Computed values

Calculations on CGe₄Si₄Sn (space group I4̄m2, tetragonal) ([110]–[001] shear strain: +4.5%) with AM05 yield a density of states within about 0.2 eV of the Fermi energy of 0.163 states/eV per atom. With DFT (LDA), we obtain for AlGa₅P₃Sb₃ (space group P3m1, trigonal) a calculated energy gap of 0.00 eV. With r2SCAN+rVV10, we obtain for Bi₃SiTe₄Y₈ (space group R3̄m, rhombohedral) a density of states at the Fermi level of 0.39 per eV per atom. With DFT-r2SCAN, we obtain for CoSc₃Si₃ (space group C2/m, monoclinic) a free-carrier plasma frequency of 1.83 eV, an RMS Fermi velocity of 2.24 ×10⁵ m/s, a ρλ of 34.9 ×10⁻¹⁶ Ω m², a minimum plasma energy ħω_p of 1.18 eV, a max. plasma freq. of 2.38 eV and a ρλ along the most favorable axis of 22.2 ×10⁻¹⁶ Ω m². Calculations on Ti5Ge3 (space group P63/mcm) with DFT-r2SCAN yield a ρph(300 K) along the best-conducting direction (r2SCAN, SOC-corrected where applicable) of 36.64 μΩ cm and a phonon-limited mass resistivity at room temperature of 332.6 μΩ cm g/cm³. Calculations on n-type conduction in BCa₂ClO₃ (space group P2₁/c, monoclinic) with HSE06 + SOC yield a maximum S²σ/τ at room temperature of 2.7 ×10¹⁰ W/(m K² s), a maximum S²σ/τ at 600 K of 8.4 ×10¹⁰ W/(m K² s) and a maximum S²σ/τ at 900 K of 15 ×10¹⁰ W/(m K² s). Calculations on Fe₂IrTi (space group P4/mmm, tetragonal) with DFT-r2SCAN yield a cell volume per atom of 13.4 Å³ per atom. With r2SCAN+rVV10 with HSE06 band edges, we obtain for a Zn vacancy in C₁₀H₁₀N₂S₆Zn (space group C2/c, monoclinic) (remark: further charges may be stable) a N_unpaired (q = 0) of 0.00, a N_unpaired (q = -1) of 1 and a N_unpaired (q = -2) of 0.00. Calculations on CuGa₄Rh₃Sr₂ (space group P4̄m2, tetragonal) with DFT-r2SCAN yield an average Sr Bader charge of 1.39 e, an average Rh Bader charge of -1.04 e, an average Cu Bader charge of -0.27 e and an average Ga Bader charge of 0.15 e. With DFT-r2SCAN, we obtain for AuMnZn₃ (space group Cmcm, orthorhombic) a mean Bader atomic volume of manganese of 12.0 Å3, a mean Bader atomic volume of gold of 21.4 Å3 and a mean Bader atomic volume of zinc of 13.6 Å3. With r2SCAN+U, we obtain for CoMg₁₄MnO₁₆ (space group P4/mmm, tetragonal) a Vzz(Co) of 10.7 ×10²¹ V/m², an asymmetry parameter η of the Co EFG tensor of 0.07, an unsigned quadrupole coupling constant (QCC) of Co of 109 MHz, a highest Co NQR frequency of 23.3 MHz, a Vzz(Mn) of -1.86 ×10²¹ V/m² and an asymmetry parameter η of the Mn EFG tensor of 0.00. With DFT-r2SCAN, we obtain for BMn₃ (space group Pnma, orthorhombic) a site magnetic moment (max.) of 2.92 μB, a μ_0M_s of 0.00 T and an absolute DOS spin polarization at EF of 0.00 %. With r2SCAN+rVV10, we obtain for tetragonal V₃B₂ (100) on fcc Cu (110), lattice match 2 a work of separation of 4.17 J/m2, a shortest interatomic distance across the interface of 2.00 angstrom and a Φ(film) − Φ(substrate) of -0.865 eV. Calculations on C₈H₁₀ClNO₃ (space group P1̄, triclinic) with r2SCAN+rVV10 yield an unsigned quadrupole coupling constant (QCC) of Cl of 7.19 MHz and a highest Cl NQR frequency of 4.12 MHz. With DFT-r2SCAN, we obtain for GeNiPd (space group P4/nmm, tetragonal) (+1% strain along [001], no Poisson relaxation) an average nearest-neighbor distance of 2.404 angstrom, a shortest Ni nearest-neighbour distance of 2.366 angstrom and a longest center-to-vertex distance in the Ni coordination polyhedron of 2.552 angstrom. With DFT-r2SCAN, we obtain for Ba₂CoCuN (space group P4/mmm, tetragonal) (remark: metallic, and in good metals electrons carry most of the heat) a K/μ of 1.96, a longitudinal acoustic velocity of 3.99 km s⁻¹, a transverse elastic wave velocity vt of 2.20 km s⁻¹, a Debye sound velocity vD of 2.45 km s⁻¹, a θ_Debye of 255 K and a lower limit of lattice thermal conductivity of 0.57 W/m-K. With r2SCAN+rVV10 and r2SCAN, we obtain for La₂SSe₂ (space group Cmc2₁, orthorhombic) a dimensionless Fröhlich coupling strength for electrons of 1.32, an electron polaron stabilization energy of 35 meV, an electron-polaron mass m_pol of 0.59 m_0, a hole Fröhlich parameter αh of 1.81, a hole polaron binding energy of 48 meV and a hole-polaron mass m_pol of 1.1 m_0. With r2SCAN + SOC, we obtain for n-type conduction in CsH₂O₂P (space group Pnma, orthorhombic) a S at carrier concentration 1e+18 cm⁻³ and T = 600 K of -704 uV/K, a S at carrier concentration 1e+19 cm⁻³ and T = 600 K of -506 uV/K, a S at carrier concentration 1e+20 cm⁻³ and T = 600 K of -309 uV/K and a S at carrier concentration 1e+21 cm⁻³ and T = 600 K of -124 uV/K. Calculations on the CaCl₃Rb (112̄0) surface (space group R3c, rhombohedral) (3.8-Å-thick slab) with PBEsol+D3 (remark: doubtful: it includes the strain energy of another functional's geometry) yield an E_surf of 0.43 J/m2. Calculations on GeMnPt (space group P6₃/mmc, hexagonal) with DFT-PBEsol yield a density of states within about 0.2 eV of the Fermi energy of 0.589 states/eV per atom, a spin polarization near the Fermi level of -25.41 %, a highest spin magnetic moment among all atomic sites of 3.352 μB, a mL (most magnetic element) of 0.007 μB, a G_Hill of 38.51 GPa and an E_Hill of 106.5 GPa. Calculations on Fd-3m TiW(100) [bcc (100)] on Fm-3m NaH(100) with r2SCAN+rVV10 yield a shortest interatomic distance across the interface of 1.84 angstrom and an interface dipole of 2.68 eV. With DFT-r2SCAN, we obtain for Mg3PdGa (space group Pmmn) a shortest Pd–Ga bond length of 2.50 angstrom and a shortest Mg–Pd bond length of 2.63 angstrom. With DFT-r2SCAN, we obtain for the (100) surface of RuPSe (space group P21/c) (ending in Se over Ru, from the bulk band edges) a valence band maximum below the vacuum level of 5.06 eV. Calculations on BiFe₂O (space group P2₁/m, monoclinic) with DFT-r2SCAN yield a ρ of 7.57 g/cc, an energy relative to competing phases of 339 meV per atom, a cohesive energy Ec of 3.99 eV per atom and a D(EF) of 0.38 per eV per atom.